Calculated properties

r2SCAN+rVV10 run on orthorhombic Al2Po4Sr (Cccm, no. 66) finished: distance to the convex hull = 0.0 meV per atom, cohesive energy = 3.46 eV atom⁻¹, D_calc = 6.50 g/cm³, formation enthalpy with spin-orbit coupling = -0.603 eV atom⁻¹
r2SCAN run on AgBi2InS5 (Cmc21) finished: distance to the convex hull = 46 meV per atom, cohesive energy = 3.18 eV atom⁻¹, D_calc = 6.03 g/cm³, formation enthalpy with spin-orbit coupling = -0.383 eV atom⁻¹